Calculated properties

compound & symmetry & case & functional & result \\
\hline
ordered Na$_2$S$_{0.5}$Se$_{0.5}$ & No. 123 & - & PBE0@PBE & calculated smallest direct gap 3.883 eV \\
CoN & F-43m & (110) surface, 9.0 Å film & DFT (PBE) & mean distance to the nearest neighbour 1.802 Å; distance between the film's outermost nuclei 7.622 Å; shortest distance between two atoms 1.746 Å \\
rutile-type OsO$_2$ & - & - & DFT-LDA & density of states within about 0.2 eV of the Fermi level 0.531 states/eV per atom \\
HgTe & No. 141 & - & r²SCAN+D4 & magnetic moment 0.00 μB/atom \\